CoLu deposited on a-ZrO₂ was studied in r2SCAN with HSE06 band edges (remark: a learned potential made the glass; doubtful), where its φ_Bp equals 4.273 eV.
Within r2SCAN+rVV10, BiIrTe (space group P2₁/c) is found to have an electric field gradient V_zz at Bi of 73.7 ×10²¹ V/m², a (V_xx − V_yy)/V_zz at the Bi site of 0.09, a Bi quadrupolar coupling constant C_Q (absolute value) of 752 MHz, a highest nuclear quadrupole resonance frequency of bismuth of 125 MHz, an electric field gradient V_zz at Te of -7.60 ×10²¹ V/m² and a (V_xx − V_yy)/V_zz at the Te site of 0.39.